1. triclinic Rb6TcF12 in P-1: r2SCAN unit cell volume 462.3 Å³, number of formula units Z 1
2. triclinic La4OsBrCl3 in P-1: HSEsol unit cell volume (18 atoms) 556.9 Å³, volume per atom 30.94 Å³
3. sulvanite Cu3NbSe4: r²SCAN0 unit cell volume 185.4 Å³, number of atoms in the cell 8
4. rhombohedral ZrSe2 in R-3m: LDA unit-cell volume (hexagonal axes, 9 atoms) 222.5 Å³, volume per atom 24.72 Å³
5. tetragonal RbAg2PO4 in I-42m: r2SCAN volume of the unit cell 239.2 Å³, number of formula units Z 2
6. TeO2 in I41/a: r²SCAN+rVV10 cell volume V 788.6 Å³, number of atoms in the cell 48, volume per atom 16.43 Å³
7. Be3Al2Si6O18 in P6/mcc: rev-vdW-DF2 unit cell volume (Z = 2) 690.2 Å³, volume per atom 11.90 Å³
8. cubic ordered Hf0.25Zr0.75MnRhGe in P-43m: HSE06 conventional cell volume 232.6 Å³, number of atoms in the cell 16, volume per atom 14.54 Å³
9. trigonal ZnGeN2 in P3m1: r2SCAN unit cell volume 46.12 Å³, number of formula units Z 1
10. Heusler Ni2ZrGa in Fm-3m: PBEsol volume of the conventional unit cell (16 atoms) 219.5 Å³
11. rhombohedral Co3S8 in R-3: r2SCAN volume of the conventional unit cell (hexagonal axes, Z = 3) 494.7 Å³
12. trigonal K2CuMoF6 in P-3m1: r²SCANh conventional cell volume 157.9 Å³, number of atoms in the cell 10
13. Ti2Ni-type Hf2Rh: r²SCAN+rVV10 unit cell volume 1842 Å³, number of atoms in the cell 96
14. CuBiO3 in P21/c: r²SCAN+D3(BJ)-ATM cell volume 266.8 Å³, number of atoms in the cell 20
15. orthorhombic B3AlP3As in Pmm2: SCAN+rVV10 unit cell volume (8 atoms) 111.8 Å³
16. KO2 in C2/c: r2SCAN cell volume V 229.9 Å³, number of formula units Z 4, volume per atom 19.16 Å³
17. hexagonal ZnMoN2 in P-6m2: PBEsol unit cell volume (16 atoms) 157.5 Å³
18. trigonal IrTeI in P3m1: HSE06+D3(BJ) (remark: doubtful: it relaxed to a cell whose proportions differ from the given one's by over 8%) unit cell volume (Z = 1) 74.89 Å³, volume per atom 24.96 Å³
19. rhombohedral BaSrTe2 in R-3m: PET-MAD-S 1.6 (machine-learned potential) cell volume V (hexagonal axes) 485.5 Å³, number of formula units Z 3
20. tetragonal ScRh2Si2 in I4/mmm: vdW-DF2 unit cell volume (10 atoms) 165.9 Å³
21. tetragonal FeCo2PdNi4 in P-4m2: SevenNet-l3i5 (machine-learned potential) unit cell volume 92.00 Å³, number of formula units Z 1
22. tetragonal Pt5ZnAs in P4/mmm: r2SCAN cell volume V 109.7 Å³, number of formula units Z 1, volume per atom 15.67 Å³
23. monoclinic Gd15TiO24 in C2: r2SCAN conventional cell volume 1234 Å³, number of formula units Z 2, volume per atom 15.42 Å³
24. tetragonal CsLaSe4 in P4/nbm: r²SCAN+rVV10 volume of the conventional unit cell 377.3 Å³, number of formula units Z 2, volume per atom 31.44 Å³
25. kesterite-type Cu2ZnGeSe4: HSE06 conventional cell volume 354.2 Å³, number of formula units Z 2
26. ScRuSi in P-62m: r2SCAN unit cell volume (9 atoms) 138.2 Å³
27. rhombohedral InBPSb in R3m: r2SCAN unit cell volume (hexagonal axes) 263.1 Å³, number of formula units Z 3
28. tetragonal K3Mn2AuO4 in P4/mmm: r2SCAN cell volume V 168.5 Å³, number of formula units Z 1, volume per atom 16.85 Å³
29. triclinic CoRh3As4P4 in P1: r2SCAN volume of the unit cell 189.3 Å³, number of atoms in the cell 12
30. tetragonal Ca2RhPt3Al4 in P-4m2: r2SCAN cell volume 184.1 Å³, number of formula units Z 1, volume per atom 18.41 Å³
31. rhombohedral GaAlS3 in R-3: MACE-MPA-0 (machine-learned potential) cell volume (hexagonal axes) 547.9 Å³, number of atoms in the cell 30
32. RhPt4SnP in P4/mmm: r2SCAN unit cell volume 108.9 Å³, number of formula units Z 1